Calculations on Y2Ir3Ge (space group P63/mmc) with DFT-r2SCAN yield a real part of the dielectric function at 633 nm of 3.5 and an imaginary part of the relative permittivity at 633 nm of 17.
With r2SCAN+rVV10, we obtain for RhSr3Zn2 (space group No. 62) an elongation of the crystal's equilibrium form of 1.37, an equilibrium crystal shape (ECS) flatness of 1, a largest {hkl} Wulff area fraction of 53 %, a Wulff-shape surface energy Σγ_hkl A_hkl/ΣA_hkl of 0.60 J/m^2, a formation energy of a 5 nm nanoparticle of -0.140 eV per atom and a sphericity Ψ of the equilibrium particle shape of 0.90.